Within r²SCAN+rVV10, B3 AlSb(110) with a hexagonal Hf(10-11) overlayer is found to have a shortest film–substrate distance of 2.77 angstrom and a dipole-induced potential shift at the interface of -0.262 eV. Within DFT (r2SCAN), the (0001) surface of BaGa2O4 in P-31m (remark: may be polar) is found to have a surface energy of 1.85 J/m2. CuScGeSe3 in Cmcm was studied in r²SCAN + SOC, where its spin-orbit-induced spin splitting in the valence band equals 0.00 meV, its valence-band spin-splitting coefficient α equals 0.00 eV Å, its CB spin splitting equals 0.00 meV and its coefficient α of the linear-in-k spin splitting in the conduction band equals 0.00 eV Å. La8GaGe2 in C2/m, no. 12 was studied in DFT (r2SCAN), where its magnetic moment per atom equals 0.23 μ_B/atom.